{"formula": "MgCdTe4", "sg": "No. 148", "xc": "r2SCAN+rVV10", "unit-cell volume (hexagonal axes) [Å³]": 2166, "number of formula units Z": 12}
{"formula": "Ti2MoN3", "sg": "No. 164", "xc": "GGA-PBE", "volume of the conventional unit cell [Å³]": 58.84, "number of atoms in the cell": 6}
{"formula": "Ti3MoN2", "sg": "No. 12", "xc": "GGA-PBEsol", "unit cell volume [Å³]": 290.7, "number of atoms in the cell": 24}
{"formula": "Ru2CoAl3", "sg": "No. 65", "xc": "GGA-PBEsol", "cell volume (12 atoms) [Å³]": 152.3}
{"formula": "NdNiGa2", "sg": "No. 65", "xc": "r²SCAN", "unit cell volume (16 atoms) [Å³]": 301.9}
{"formula": "LiV4OF15", "sg": "No. 38", "xc": "r2SCAN+U+rVV10", "cell volume V [Å³]": 469.6, "number of formula units Z": 2, "volume per atom [Å³]": 11.18}
{"formula": "TiNbAl4", "sg": "No. 38", "xc": "DFT-LDA", "unit cell volume [Å³]": 183.7, "number of formula units Z": 2, "volume per atom [Å³]": 15.31}
{"formula": "InGeI3", "sg": "R3c", "xc": "r2SCAN+rVV10", "unit cell volume (hexagonal axes) [Å³]": 1193, "number of formula units Z": 6, "volume per atom [Å³]": 39.76}
{"formula": "ordered Zr0.25Hf0.75O2", "sg": "No. 65", "xc": "GGA-PBE", "unit cell volume (24 atoms) [Å³]": 309.8}
{"formula": "olivine-type MgAl2S4", "xc": "HSEsol", "cell volume [Å³]": 525.6, "number of formula units Z": 4}
{"formula": "LaAlO3", "sg": "P-6m2", "xc": "r²SCAN", "volume of the unit cell [Å³]": 82.42, "number of formula units Z": 1}
{"formula": "TaPd3Si5", "sg": "Imm2", "xc": "mBEEF", "unit-cell volume (18 atoms) [Å³]": 291.8, "volume per atom [Å³]": 16.21}